DFT results

1. IrK₄O₄ (space group I4/m, no. 87): DFT (PBEsol) conventional cell volume (Z = 2) 325.2 Å³, volume per atom 18.06 Å³
2. MnCs₅S₃I (space group P1, no. 1): DFT (PBE) unit cell volume (Z = 1) 481.8 Å³